Crystal & Symmetry & Method & Formation energy from the elements [eV atom⁻¹] \\
\hline
GdNb2N4 & Cmcm & DFT (r2SCAN) & -1.42 \\
CoAuIn & Imma, No. 74 & PET-OMat-S (machine-learned potential) & 0.01 \\